Computed values

compound & symmetry & method & result \\
\hline
magnesium hexafluorogermanate (MgGeF$_6$) & R$\bar{3}$ & r2SCAN with spin–orbit coupling & magnitude of the valence-band spin splitting 0.00 meV; k-linear spin-splitting coefficient of the valence band 0.00 eV Å; spin-orbit-induced spin splitting in the conduction band 0.00 meV; CB spin-splitting coefficient α 0.00 eV Å \\
Na$_5$ReN$_4$ & Pmmn & r2SCAN with spin–orbit coupling & magnitude of the valence-band spin splitting 0.00 meV; k-linear spin-splitting coefficient of the valence band 0.00 eV Å; spin-orbit-induced spin splitting in the conduction band 0.00 meV; CB spin-splitting coefficient α 0.00 eV Å \\
BaSrMgAsP & Cmc2$_1$ & r2SCAN with spin–orbit coupling & magnitude of the valence-band spin splitting 5 meV; k-linear spin-splitting coefficient of the valence band 0.27 eV Å; spin-orbit-induced spin splitting in the conduction band 0.00 meV \\
CuRhS$_2$ & P2$_1$/m & r2SCAN with spin–orbit coupling & magnitude of the valence-band spin splitting 0.00 meV; k-linear spin-splitting coefficient of the valence band 0.00 eV Å; spin-orbit-induced spin splitting in the conduction band 0.00 meV; CB spin-splitting coefficient α 0.00 eV Å \\
Cs3AlGe2O7 & C2/c & r2SCAN with spin–orbit coupling & magnitude of the valence-band spin splitting 0.00 meV; k-linear spin-splitting coefficient of the valence band 0.00 eV Å; spin-orbit-induced spin splitting in the conduction band 0.00 meV; CB spin-splitting coefficient α 0.00 eV Å \\
platinum(IV) oxide (PtO$_2$) & Cmce & r2SCAN with spin–orbit coupling & magnitude of the valence-band spin splitting 0.00 meV; k-linear spin-splitting coefficient of the valence band 0.00 eV Å; spin-orbit-induced spin splitting in the conduction band 0.00 meV; CB spin-splitting coefficient α 0.00 eV Å \\
Cs$_6$Cl$_5$F & C2/m & r2SCAN with spin–orbit coupling & magnitude of the valence-band spin splitting 0.00 meV; k-linear spin-splitting coefficient of the valence band 0.00 eV Å; spin-orbit-induced spin splitting in the conduction band 0.00 meV; CB spin-splitting coefficient α 0.00 eV Å \\
C$_{20}$H$_{14}$Cl$_2$ & P2$_1$/c & r2SCAN with spin–orbit coupling & magnitude of the valence-band spin splitting 0.00 meV; k-linear spin-splitting coefficient of the valence band 0.00 eV Å; spin-orbit-induced spin splitting in the conduction band 0.00 meV; CB spin-splitting coefficient α 0.00 eV Å \\